Computed values

Q: What does DFT-PBEsol give for TaRh2Al (I4/mmm, No. 139)?
A: The unit cell volume is 117.2 Å³ and the number of atoms in the cell is 8.

Q: What does DFT-r2SCAN give for La6Fe9Al4As (I4/mcm)?
A: The conventional cell volume is 1622 Å³ and the number of formula units Z is 4.

Q: What does r2SCAN+rVV10 give for KPtAl (P4/nmm, No. 129)?
A: The cell volume (6 atoms) is 145.7 Å³ and the volume per atom is 24.29 Å³.

Task: estimate the SevenNet-l3i5 (machine-learned potential) result for Co3Ga (P63/mmc, No. 194).
Answer: volume of the conventional unit cell (8 atoms) 91.50 Å³

Q: What does r2SCAN0 give for RbNaZrF6 (Pnma)?
A: The cell volume V is 639.4 Å³ and the number of atoms in the cell is 36.

Q: What does DFT-PBEsol give for MgHgSi2O6 (R3, No. 146)?
A: The cell volume V (hexagonal axes) is 296.6 Å³ and the number of formula units Z is 3.

Q: What does DFT-PBEsol give for Cd7Sn (P4/mmm, No. 123)?
A: The cell volume V (Z = 1) is 174.7 Å³.

Q: What does r2SCAN+U give for K2NiF4-type K2CoF4?
A: The conventional cell volume (14 atoms) is 215.3 Å³ and the volume per atom is 15.38 Å³.